{"compound": "TiNb3Al2C2", "space_group": "P3m1, #156", "method": "r2SCAN", "cell volume [Å³]": 114.8, "number of formula units Z": 1, "volume per atom [Å³]": 14.35}
{"compound": "W5NbRh2", "space_group": "P-4m2", "method": "PET-OMAD-S (machine-learned potential)", "cell volume V [Å³]": 123.5, "number of formula units Z": 1}
{"compound": "SnGeBi4Se8", "space_group": "R3m, #160", "method": "r2SCAN", "cell volume V (hexagonal axes) [Å³]": 1343, "number of formula units Z": 3, "volume per atom [Å³]": 31.97}
{"compound": "Sc2Cu2GeSn", "space_group": "P3m1, #156", "method": "rMS-RPBEl", "volume of the conventional unit cell [Å³]": 107.1, "number of atoms in the cell": 6}
{"compound": "SrLa2NbO6", "space_group": "R-3, #148", "method": "PBEsol", "conventional cell volume (hexagonal axes) [Å³]": 453.3, "number of formula units Z": 3}
{"compound": "HfGeTe3", "space_group": "Pnma", "method": "r2SCAN", "cell volume (Z = 4) [Å³]": 669.6}
{"compound": "ScAu2Ga", "space_group": "Fm-3m, #225", "method": "r2SCAN", "cell volume V [Å³]": 283.0, "number of formula units Z": 4}
{"compound": "Cd5STe4", "space_group": "R3m", "method": "Stillinger-Weber (force field)", "unit cell volume (hexagonal axes) [Å³]": 959.9, "number of formula units Z": 3}
{"compound": "HfB2O5", "space_group": "Pbcn, #60", "method": "r2SCAN", "volume of the unit cell (Z = 4) [Å³]": 368.3}
{"compound": "SrCaSe4", "space_group": "P4/nbm", "method": "SevenNet-l3i5 (machine-learned potential)", "unit-cell volume [Å³]": 316.0, "number of formula units Z": 2, "volume per atom [Å³]": 26.33}
{"compound": "DyTmO2(CN2)", "space_group": "P3m1", "method": "r2SCAN", "unit cell volume (7 atoms) [Å³]": 94.57}
{"compound": "Pt2S2SeTe", "space_group": "P1, #1", "method": "r²SCAN+D3(BJ)", "volume of the conventional unit cell (6 atoms) [Å³]": 121.3}
{"compound": "CaLiAl", "space_group": "P-62m, #189", "method": "PBEsol", "unit-cell volume [Å³]": 221.6, "number of formula units Z": 3, "volume per atom [Å³]": 24.62}
{"compound": "TiNi4Ga", "space_group": "F-43m, #216", "method": "PET-OMat-S (machine-learned potential)", "volume of the unit cell [Å³]": 294.6, "number of formula units Z": 4}
{"compound": "zinc-blende MgO", "method": "PBE", "conventional cell volume [Å³]": 97.80, "number of atoms in the cell": 8}
{"compound": "quadruple perovskite BiMn7O12", "space_group": "C2/m, #12", "method": "r²SCAN+U", "unit-cell volume [Å³]": 418.0, "number of formula units Z": 2}
{"compound": "SrH2PbO2Cl2", "space_group": "Cm, #8", "method": "r2SCAN", "unit cell volume [Å³]": 285.5, "number of atoms in the cell": 16, "volume per atom [Å³]": 17.84}
{"compound": "In4As3P", "space_group": "P-43m", "method": "PBE+D2", "unit-cell volume [Å³]": 215.7, "number of atoms in the cell": 8}
{"compound": "NiAg", "space_group": "I4_1/amd, #141", "method": "PBEsol", "unit cell volume [Å³]": 107.7, "number of atoms in the cell": 8}
{"compound": "cubic double perovskite Sr2CrMoO6", "method": "r2SCAN", "volume of the conventional unit cell [Å³]": 477.6, "number of atoms in the cell": 40, "volume per atom [Å³]": 11.94}
{"compound": "Co2Si", "space_group": "I4/mmm, #139", "method": "PET-OMat-S (machine-learned potential)", "volume of the conventional unit cell (Z = 2) [Å³]": 64.20}
{"compound": "TiTa6W", "space_group": "Pm-3, #200", "method": "EAM (force field)", "volume of the conventional unit cell (Z = 1) [Å³]": 147.0}
{"compound": "MgPd3Sn3", "space_group": "R-3, #148", "method": "r2SCAN", "conventional cell volume (hexagonal axes, Z = 6) [Å³]": 866.0, "volume per atom [Å³]": 20.62}
{"compound": "TiNbO4", "space_group": "P-4m2, #115", "method": "PBEsol", "cell volume V [Å³]": 60.35, "number of formula units Z": 1}